Mn2Pd9Sn (space group P4/mmm)
functional: DFT (r2SCAN)
electronic density of states N(E$_F$) with SO coupling: 0.67 per eV per atom

Ag4Te2SeS5 (space group Amm2)
functional: r2SCAN+rVV10
electronic density of states N(E$_F$) with SO coupling: 0.23 per eV per atom

Y3Au4Ga2 (space group C2/m)
functional: DFT (r2SCAN)
electronic density of states N(E$_F$) with SO coupling: 0.47 per eV per atom

monoclinic Ti$_6$TaIn$_3$ (space group P2$_1$/m, monoclinic)
functional: DFT (r2SCAN)
electronic density of states N(E$_F$) with SO coupling: 0.60 per eV per atom

hexagonal InTaS$_2$ (space group P6$_3$/mmc, hexagonal)
functional: r2SCAN+rVV10
electronic density of states N(E$_F$) with SO coupling: 0.37 per eV per atom

tetragonal VSn (space group I4/mmm, tetragonal)
functional: DFT (r2SCAN)
electronic density of states N(E$_F$) with SO coupling: 0.55 per eV per atom

Pb6Se5 (space group C2/m)
functional: r2SCAN+rVV10
electronic density of states N(E$_F$) with SO coupling: 0.15 per eV per atom

hexagonal Pd$_2$ZrSb (space group P6$_3$/mmc, hexagonal)
functional: DFT (r2SCAN)
electronic density of states N(E$_F$) with SO coupling: 0.59 per eV per atom

Ni3PtGe2 (space group P4mm)
functional: DFT (r2SCAN)
electronic density of states N(E$_F$) with SO coupling: 0.22 per eV per atom

orthorhombic CaYSn$_2$ (space group Pmc2$_1$, orthorhombic)
functional: DFT (r2SCAN)
electronic density of states N(E$_F$) with SO coupling: 0.64 per eV per atom

TaMnRu2 (space group P4/mmm)
functional: DFT (r2SCAN)
electronic density of states N(E$_F$) with SO coupling: 0.40 per eV per atom
E$_{coh}$ (SOC): 6.14 eV/atom

hexagonal ErAuIn (space group P-62m, hexagonal)
functional: DFT (r2SCAN)
electronic density of states N(E$_F$) with SO coupling: 0.31 per eV per atom

monoclinic Ta$_3$Mo$_7$ (space group C2/m, monoclinic)
functional: DFT (r2SCAN)
electronic density of states N(E$_F$) with SO coupling: 0.47 per eV per atom

orthorhombic La$_3$Pt$_2$Au$_3$ (space group Cmcm, orthorhombic)
functional: DFT (r2SCAN)
electronic density of states N(E$_F$) with SO coupling: 0.49 per eV per atom

kappa-phase Hf$_9$Re$_4$B
functional: DFT (r2SCAN)
electronic density of states N(E$_F$) with SO coupling: 0.57 per eV per atom

rhombohedral HfRh$_4$Zn$_3$ (space group R-3m, rhombohedral)
functional: DFT (r2SCAN)
electronic density of states N(E$_F$) with SO coupling: 0.40 per eV per atom
E$_{coh}$ (SOC): 4.62 eV/atom

rhombohedral K$_4$LiPa$_3$S$_8$ (space group R-3m, rhombohedral)
functional: r2SCAN+rVV10
electronic density of states N(E$_F$) with SO coupling: 0.40 per eV per atom

monoclinic Zr$_2$W$_4$Al$_3$C$_3$ (space group C2/c, monoclinic)
functional: DFT (r2SCAN)
electronic density of states N(E$_F$) with SO coupling: 0.43 per eV per atom
E$_{coh}$ (SOC): 6.66 eV/atom

MnFe4IrSi2 (space group P-4m2)
functional: DFT (r2SCAN)
electronic density of states N(E$_F$) with SO coupling: 0.47 per eV per atom
E$_{coh}$ (SOC): 4.94 eV/atom